Simulation summary

crystal, symmetry, method, remark, result
monoclinic Ag2Al2STe3, C2, r2SCAN+rVV10, -, cell volume V 441.9 Å³; number of formula units Z 2
galenobismutite (Bi2PbS4), -, r²SCAN, it relaxed far from the starting structure, cell volume V 731.6 Å³; number of atoms in the cell 28; volume per atom 26.13 Å³
CsCl-type CdSc, -, r2SCAN+rVV10, -, cell volume V (2 atoms) 43.10 Å³; volume per atom 21.55 Å³
orthorhombic cobalt monoboride, Pnma, PBEsol, -, cell volume V (Z = 4) 60.14 Å³